First-principles data

Task: estimate the DFT-r2SCAN result for MgIn2Ga9 (P4/mmm).
Answer: distance to the convex hull 120 meV atom⁻¹, cohesive energy (E_coh) 2.59 eV atom⁻¹, density of states at the Fermi level 0.40 per eV per atom, unrenormalized Sommerfeld coefficient γ0 11.4 mJ/(mol K²) and volumetric mass density 6.16 g/cm^3

Task: estimate the PBEsol+DMFT result for V₂IrCo (R3̄m, No. 166) (remark: not the ground state).
Answer: γel 63.28 mJ/(mol K²)

Task: estimate the r2SCAN+rVV10 result for NaGdSe₂ (R3̄m, No. 166).
Answer: isochoric molar heat capacity at 50 K 38.0 J/(mol K), isochoric molar heat capacity at 100 K 74.4 J/(mol K), isochoric molar heat capacity at 200 K 92.4 J/(mol K), isochoric molar heat capacity at 298 K 96.4 J/(mol K), isochoric molar heat capacity at 600 K 98.8 J/(mol K) and isochoric molar heat capacity at 1000 K 99.6 J/(mol K)

Task: estimate the DFT-r2SCAN result for Y4PtAl (F-43m).
Answer: distance to the convex hull 0.0 meV atom⁻¹, cohesive energy (E_coh) 4.97 eV atom⁻¹, density of states at the Fermi level 0.92 per eV per atom, unrenormalized Sommerfeld coefficient γ0 12.96 mJ/(mol K²), volumetric mass density 6.08 g/cm^3 and heat of formation with spin-orbit effects included -0.675 eV atom⁻¹

Q: What does DFT-PBEsol give for VGe₂ (I4/mmm, No. 139)?
A: The lowest zone-centre optic mode frequency (negative when imaginary) is 171.2 cm⁻¹, the isotropically averaged linear thermal expansion coefficient (TEC) at 300 K is 11.25 ppm/K, the linear thermal expansion coefficient perpendicular to the c axis at 300 K is 10.53 ppm/K, the linear expansion coefficient α∥c at 300 K is 12.68 ppm/K, the mode-averaged Grüneisen parameter at T = 300 K is 1.824 and the constant-pressure heat capacity (Cp) at 300 K is 71.61 J/(mol K).

Task: estimate the DFT-r2SCAN result for Na₂Tl₂B₁₀O₁₇ (C2/c, No. 15).
Answer: isochoric molar heat capacity at 50 K 102 J/(mol K), isochoric molar heat capacity at 100 K 186 J/(mol K), isochoric molar heat capacity at 200 K 319 J/(mol K), isochoric molar heat capacity at 298 K 425 J/(mol K), isochoric molar heat capacity at 600 K 620 J/(mol K) and isochoric molar heat capacity at 1000 K 707 J/(mol K)

Task: estimate the DFT-r2SCAN result for PtIn₂ with 4/14 substitution of In atoms by Sn.
Answer: volume change on formation from the elements -4.00 %, formation enthalpy ΔHf -0.6059 eV/atom and ΔE vs. competing phases -0.0224 eV/atom

Q: What does DFT-r2SCAN give for non-crystalline Cu₆₄Y₂₃Ti₁₃ (remark: a learned potential made the glass)?
A: The S_vib(300 K) is 4.52 k_B per atom and the E_ZPE is 26.8 meV atom⁻¹.

Task: estimate the r2SCAN+rVV10 result for Bi2Sn2Te5 (P-3m1).
Answer: isochoric molar heat capacity at 50 K 139.5 J/(mol K), isochoric molar heat capacity at 100 K 195.3 J/(mol K), isochoric molar heat capacity at 200 K 216.9 J/(mol K), isochoric molar heat capacity at 298 K 220.5 J/(mol K), isochoric molar heat capacity at 600 K 223.2 J/(mol K) and isochoric molar heat capacity at 1000 K 224.1 J/(mol K)

Task: estimate the DFT-r2SCAN result for Sc2Mg3Fe2 (Cmmm).
Answer: distance to the convex hull 82 meV atom⁻¹, cohesive energy (E_coh) 3.22 eV atom⁻¹, density of states at the Fermi level 0.42 per eV per atom, unrenormalized Sommerfeld coefficient γ0 6.86 mJ/(mol K²) and volumetric mass density 3.27 g/cm^3

Q: What does DFT-r2SCAN give for NbNi₄Ge₂ (P4₂/mnm, No. 136)?
A: The distance to the convex hull is 88 meV atom⁻¹, the cohesive energy (E_coh) is 4.96 eV atom⁻¹, the density of states at the Fermi level is 0.77 per eV per atom, the unrenormalized Sommerfeld coefficient γ0 is 12.74 mJ/(mol K²) and the volumetric mass density is 8.86 g/cm^3.

Q: What does PBEsol+DMFT give for NbWAu₂ (Pmmm, No. 47)?
A: The γel is 8.620 mJ/(mol K²).